Simulation summary

[r²SCAN] La1 P1 Rh2 Sn1 in P4/nmm: interband ε2 (0.5 eV) = 41, interband ε2 (0.75 eV) = 34, interband ε2 (1 eV) = 33, interband ε2 (1.25 eV) = 21, interband ε2 (1.5 eV) = 16, interband ε2 (2 eV) = 16
[r²SCAN] F4 Na1 Nd1 in P3: volume = 13.1 Å³ per atom
[r²SCAN] Ag4 La5 Y1 in P4/mmm, (110) surface plane, slab thickness = 5.3 Å: surface energy = 0.81 J/m²
[r²SCAN] Fr2 I6 In1 O18 in R-3: net spin moment (with spin-orbit coupling) = 0.98 μB per formula unit
[r²SCAN] Ir1 Ni2 Sr1 in R-3m: quadrupole coupling size (Ni) = 3.20 MHz, highest NQR line (Ni) = 1.60 MHz
[r²SCAN] Mg5 Zn4 in C2/m: permittivity at 633 nm (ε1) = -24, permittivity at 633 nm (ε2) = 23
[r²SCAN] Ag2 As2 Pd3 in C2/m: nearest neighbours (Pd–As) = 2.52 Å, nearest neighbours (Pd–Ag) = 2.83 Å
[PET-MAD-S 1.6 (machine-learned potential)] N3 Ta2 V1 in P6_3/mmc: volume = 10.1 Å³ per atom
[r2SCAN+rVV10] amorphous Zr83Si17 oxide (remark: a learned potential made the glass): electronic dielectric constant = 4.34, static dielectric constant = 20.9
[r2SCAN+rVV10 with HSE06 band edges] Pa-3 RuSe2(100) on P42/mnm GeO2(100), fit 2: valence offset (film less substrate) = 2.55 eV, conduction offset (film less substrate) = 0.0268 eV
[r2SCAN+U, scaled to measurement] K2Mg2ZnO4 in C2/c, ion: Mn2+, site: Mg (remark: relaxed in a mixed state, so perhaps too high): energy of Mn²⁺'s emission from r2SCAN+U = 2.29 eV
[r²SCAN] Li2 S4 Ta1 V1 in P-6m2: mean Bader basin volume (Li) = 3.4 Å³, mean Bader basin volume (Ta) = 13.4 Å³, mean Bader basin volume (V) = 9.8 Å³, mean Bader basin volume (S) = 23.2 Å³
[r2SCAN+rVV10] ordered Hg0.5Cd0.5P2 in Pc: formation energy = -0.09 eV per atom
[r²SCAN] Ca2 Cu2 Hf1 S5 in C2/m: elastic constant (C11) = 111 GPa, elastic constant (C12) = 42.5 GPa, elastic constant (C13) = 47.1 GPa, elastic constant (C22) = 163 GPa, elastic constant (C23) = 32.9 GPa, elastic constant (C33) = 85.8 GPa
[MACE-MPA-0 (machine-learned potential)] SrBaO4 in C2/m (remark: without LO-TO splitting): highest zone-center phonon = 900 cm⁻¹
[MACE-MPA-0 (machine-learned potential)] B4 N5 Sc1 in I-4m2: lowest optical phonon at the zone centre (negative if imaginary) = 91.74 cm⁻¹